DFT results

With r2SCAN, we obtain for Ca2Au3Al4Ge (P-4m2) a real part of the relative permittivity at 633 nm of -7.9 and an imaginary permittivity ε″ at 633 nm of 13.
Calculations on NiIrCuGa (Pmmm) with r2SCAN yield a real part of the relative permittivity at 633 nm of -4.8 and an imaginary permittivity ε″ at 633 nm of 19.
With r2SCAN, we obtain for MgPt2Cu (P4/mmm) a real part of the relative permittivity at 633 nm of -6.2 and an imaginary permittivity ε″ at 633 nm of 19.
Calculations on MgRhCuAu (Pmmm) with r2SCAN yield a real part of the relative permittivity at 633 nm of -5.3 and an imaginary permittivity ε″ at 633 nm of 17.